According to HSE, S₃Tb₂ [Pnma] has an ε∞ of 6.85, an optical refractive index of 2.62, a linear birefringence of 0.035, an electronic zero-frequency reflectivity R(0) of 0.200 and an electronic polarizability of 17.2 Å³ per formula unit.
At the HSE level, tetragonal BaF₄Sn shows an ε∞ of 3.00, an optical refractive index of 1.73, a linear birefringence of 0.101, an electronic zero-frequency reflectivity R(0) of 0.072 and an electronic polarizability of 9.59 Å³ per formula unit.